Computed values

Compound, Symmetry, Case, Method, Remark, Result
Ca4Ag3In, R-3m, -, DFT-r2SCAN, -, reflectivity at 450 nm 42 %; reflectivity at 550 nm 39 %; reflectivity at 633 nm 68 %; reflectivity at 650 nm 71 %
Sr4Bi2O, I4mm, Te-for-Bi substitution (Te_Bi), a hydrogen-like model (on r²SCAN+rVV10's band mass), a hydrogen-like estimate, "defect donor level below the conduction band edge 0.01 eV; min(E_T − E_V, E_C − E_T) for the deepest defect level 0.01 eV"
ScRuAgIn, F-43m, -, DFT-r2SCAN, "metallic, and in good metals electrons carry most of the heat", B/G 5.03; speed of longitudinal sound waves 4.36 km s⁻¹; speed of sound (transverse waves) 1.73 km s⁻¹; v_m 1.96 km s⁻¹; characteristic Debye temperature Θ 224 K; minimum phonon thermal conductivity 0.64 W/m·K
C36H24Cl4N2O8, P-1, -, r²SCAN+rVV10, -, 2p-projected electron count per C site in the occupied bands 2.6; C 2p-band center vs. VBM (occupied states) -5.22 eV; 1s-projected electron count per H site in the occupied bands 0.7; H 1s-band center vs. VBM (occupied states) -6.41 eV; 2p-projected electron count per O site in the occupied bands 4.7; O 2p-band center vs. VBM (occupied states) -3.48 eV